Simulation summary

Q: What does r²SCAN give for Ir2BeZn (space group P4/mmm, #123)?
A: The conventional cell volume (4 atoms) is 48.84 Å³ and the volume per atom is 12.21 Å³.

Task: estimate the r²SCAN result for La4IrIn (space group C2/c, #15).
Answer: cell volume 757.9 Å³ and number of atoms in the cell 24